First-principles data

Cu3Mg(OH)6Cl2 (No. 164)
functional: r2SCAN+rVV10
cell volume (Z = 1): 190.1 Å³

BaMgAg2V2O8 (No. 147)
functional: r2SCAN meta-GGA
cell volume: 189.6 Å³
number of formula units Z: 1

CdSnSe2 (No. 123)
functional: HSE06 hybrid DFT
cell volume (Z = 1): 99.84 Å³
volume per atom: 24.96 Å³

Pd3Bi2Se2 (No. 199)
functional: r2SCAN meta-GGA
cell volume (Z = 4): 618.0 Å³
volume per atom: 22.07 Å³

TiAgAu (No. 107)
functional: r2SCAN meta-GGA
cell volume: 101.3 Å³
number of formula units Z: 2
volume per atom: 16.88 Å³

TaWCo6 (P-6m2)
functional: PET-OMat-S (machine-learned potential)
cell volume (Z = 1): 94.00 Å³

beta-Si3N4
functional: DFT (PBEsol)
cell volume: 146.7 Å³
number of atoms in the cell: 14

Ta3Te2Se4 (C2/m)
functional: vdW-DF-cx
cell volume (Z = 2): 407.5 Å³

ZrVS2Se2 (No. 187)
functional: rVV10
cell volume: 131.7 Å³
number of atoms in the cell: 6

MgBePb2P4 (No. 82)
functional: r2SCAN meta-GGA
cell volume (Z = 2): 376.1 Å³
volume per atom: 23.50 Å³

AcC2 (No. 139)
functional: r2SCAN meta-GGA
cell volume (6 atoms): 114.2 Å³

In4GaScAs6 (Pmm2)
functional: PET-OMAD-S (machine-learned potential)
cell volume: 326.5 Å³
number of formula units Z: 1

Zr5SiSb3 (P63/mcm)
functional: r2SCAN meta-GGA
cell volume: 377.5 Å³
number of formula units Z: 2

La2Cr2CSi2 (I4/mmm)
functional: PET-OMat-S (machine-learned potential)
cell volume: 267.8 Å³
number of atoms in the cell: 14

Pb4ZnSe2Te3 (I4mm)
functional: r2SCAN meta-GGA
cell volume (20 atoms): 619.4 Å³

Y3Hg2Ga (No. 123)
functional: r2SCAN+D3(BJ)
cell volume (6 atoms): 144.7 Å³

Sn2WO5 (No. 12)
functional: r2SCAN+rVV10
cell volume (Z = 4): 514.2 Å³

Cs2BaCeF8 (No. 119)
functional: r2SCAN meta-GGA
cell volume: 485.8 Å³
number of atoms in the cell: 24

SrPbZr2Se6 (No. 31)
functional: r2SCAN meta-GGA
cell volume: 531.4 Å³
number of atoms in the cell: 20

Y2Mg2Ru (I4/mmm)
functional: r2SCAN meta-GGA
cell volume (Z = 2): 238.5 Å³

Ba2TiSnO6 (Fm-3m)
functional: DFT (PBEsol)
cell volume: 530.3 Å³
number of formula units Z: 4
volume per atom: 13.26 Å³

Zn3In2S6 (No. 156)
functional: LAK
cell volume (Z = 1): 246.6 Å³
volume per atom: 22.42 Å³

Pd5Ge3 (No. 15)
functional: r2SCAN meta-GGA
cell volume: 495.4 Å³
number of formula units Z: 4

rutile SnO2
functional: r2SCAN meta-GGA
cell volume (6 atoms): 72.60 Å³

SmAgO2 (No. 166)
functional: r2SCAN meta-GGA
cell volume (hexagonal axes, Z = 3): 213.2 Å³

AlB2-type MgB2 (No. 191)
functional: vdW-DF3-opt2
cell volume: 28.56 Å³
number of atoms in the cell: 3
volume per atom: 9.519 Å³

HfAl2 (No. 191)
functional: r2SCAN meta-GGA
cell volume: 52.27 Å³
number of formula units Z: 1

NaNCO (No. 160)
functional: DFT-LDA
cell volume (hexagonal axes, Z = 3): 155.8 Å³

In2PSb (No. 160)
functional: DFT (PBE)
cell volume (hexagonal axes): 375.7 Å³
number of formula units Z: 3

Pb3Si3N8 (No. 174)
functional: r2SCAN meta-GGA
cell volume: 193.2 Å³
number of atoms in the cell: 14

La2PtAu (No. 38)
functional: r2SCAN meta-GGA
cell volume: 211.7 Å³
number of formula units Z: 2

Li4IrTcO6 (C2)
functional: r2SCAN meta-GGA
cell volume: 213.8 Å³
number of atoms in the cell: 24